DFT results

| Crystal | Symmetry | Case | Functional | Remark | Result |
|---|---|---|---|---|---|
| Ta3B4 | Immm | - | r2SCAN | metallic, and in good metals electrons carry most of the heat | electronic thermal conductivity by Wiedemann Franz at 300 K 76 W/(m K); bulk over shear modulus 1.38; longitudinal sound speed 6.72 km/s; transverse sound speed 4.08 km/s; mean sound speed 4.51 km/s; Debye temperature 617 K; minimum lattice thermal conductivity 1.7 W/(m K) |
| Lu2C3N6 | R-3c | -0.8% uniaxial strain along [1-100] | HSE06 | - | computed band gap 5.42 eV |
| scandium oxysulfide | P-3m1 | - | PET-OMat-S+D3(BJ) (machine-learned potential) | - | bulk modulus 142 GPa |
| In0.5Ga0.5As/InP interface, (001) orientation, at the in-plane lattice constant of InP | - | - | HSE06 + spin-orbit coupling | - | electron barrier from the first layer into the second 0.292 eV; hole barrier from the first layer into the second 0.440 eV; computed first layer's gap 0.652 eV; computed second layer's gap 1.384 eV |
| Ba8AuO2 | C2/m | - | r2SCAN+rVV10 | - | computed band gap 0.00 eV |
| Zr3Fe2Au | P4/mmm | - | PBEsol+DMFT | - | largest lasting moment of a d shell in the paramagnet 0.330 μB; largest instantaneous moment of a d shell 1.725 μB; mass enhancement of the quasiparticles 1.260 |
| Cd2Zn3S2Te3 | R3m | at 1 GPa | HSE06 | - | lowest optical phonon at the zone centre (negative if imaginary) 25.85 cm⁻¹ |
| Y2Pt | Pnma | - | r2SCAN | metallic, and in good metals electrons carry most of the heat | bulk over shear modulus 3.05; longitudinal sound speed 3.60 km/s; transverse sound speed 1.72 km/s; mean sound speed 1.93 km/s; Debye temperature 196 K; minimum lattice thermal conductivity 0.46 W/(m K) |